r2SCAN+rVV10 run on Cu2SnPS4F (space group P21) finished: crystallographic density Dx = 4.18 g cm⁻³, decomposition energy ΔEd (compound minus competing phases) = 37 meV atom⁻¹, energy of cohesion = 3.87 eV per atom
r²SCAN run on NdYSc2O6 (space group P42mc) finished: crystallographic density Dx = 5.49 g cm⁻³, decomposition energy ΔEd (compound minus competing phases) = 38 meV atom⁻¹
r²SCAN run on γ-LiIO3 finished: crystallographic density Dx = 4.24 g cm⁻³, decomposition energy ΔEd (compound minus competing phases) = -64 meV atom⁻¹, energy of cohesion = 3.27 eV per atom; vs expt.: LiIO3 (α, hexagonal, P63): density = 4.5 g/cm³ (293 K)
r²SCAN run on Tl3GdI6 (space group C2) finished: crystallographic density Dx = 5.28 g cm⁻³, decomposition energy ΔEd (compound minus competing phases) = 4 meV atom⁻¹, energy of cohesion = 2.88 eV per atom
r²SCAN run on D023 HfAl3 (space group I4/mmm) finished: crystallographic density Dx = 6.39 g cm⁻³, decomposition energy ΔEd (compound minus competing phases) = -55 meV atom⁻¹, energy of cohesion = 4.72 eV per atom, density of states at the Fermi energy = 0.27 per eV per atom; vs expt.: density = 6.31 g/cm³ (X-ray)
r2SCAN+rVV10 run on a-AlSiOx (Al:Si = 73:27) (remark: a learned potential made the glass) finished: dens. = 2.919 g cm⁻³, modulus of elasticity in tension = 128.480 GPa, avg. CN of cations = 4.409, mean bond length = 1.768 Å, E_form = -3.121 eV per atom
r2SCAN+rVV10 run on a-TaYTiSiOx (Ta:Y:Ti:Si = 70:17:8:5) (remark: a learned potential made the glass) finished: dens. = 6.910 g cm⁻³, modulus of elasticity in tension = 95.316 GPa, avg. CN of cations = 5.740, mean bond length = 2.020 Å, E_form = -3.178 eV per atom
r²SCAN run on Fe5Si3 (space group Im-3m) finished: crystallographic density Dx = 7.28 g cm⁻³; vs expt.: Fe5Si3 (Mn5Si3 type, P63/mcm): density = 6.46 g/cm³
r²SCAN run on TiGe (space group Pnma) finished: crystallographic density Dx = 6.28 g cm⁻³, decomposition energy ΔEd (compound minus competing phases) = 35 meV atom⁻¹, energy of cohesion = 4.91 eV per atom, density of states at the Fermi energy = 0.22 per eV per atom; vs expt.: TiGe (orthorhombic, Pmm2): density = 5.86 g/cm³
r2SCAN+U run on Cu6Mn9O20 (space group Cm) finished: crystallographic density Dx = 5.40 g cm⁻³, decomposition energy ΔEd (compound minus competing phases) = 25 meV atom⁻¹
r²SCAN run on InScMo2O8 (space group P-3m1) finished: crystallographic density Dx = 3.726 g cm⁻³, average distance from each atom to its closest neighbor = 1.881 Å, unit-cell edge length a = 5.818 Å, c-axis lattice parameter = 7.293 Å, mean distance between the scandium site and the 6 closest atoms = 2.089 Å
HSE06 run on Zn3HgS3Se (space group Pm) finished: crystallographic density Dx = 5.366 g cm⁻³, average distance from each atom to its closest neighbor = 2.398 Å, unit-cell edge length a = 6.512 Å, b = 3.938 Å, c-axis lattice parameter = 6.902 Å, lattice parameter β (conventional cell) = 90.37 deg
r2SCAN+rVV10 run on ZnAl2SnO5 (space group Cm) finished: crystallographic density Dx = 5.24 g cm⁻³, decomposition energy ΔEd (compound minus competing phases) = 70 meV atom⁻¹, energy of cohesion = 5.54 eV per atom, density of states at the Fermi energy = 0.00 per eV per atom
r2SCAN+rVV10 run on a-InGaMgOx (In:Ga:Mg = 71:16:13) (remark: a learned potential made the glass) finished: mass density ρm = 6.34 g cm⁻³
r2SCAN+rVV10 run on a-ZnGeInOx (Zn:Ge:In = 56:24:20) (remark: a learned potential made the glass) finished: mass density ρm = 5.52 g cm⁻³
a learned potential run on a-Ga–Ge–Te (8 at.% Ga, 12 at.% Ge and 80 at.% Te) finished: dens. = 5.433 g cm⁻³, number density (ρN) = 28.115 atoms/nm³, ⟨r⟩ = 2.635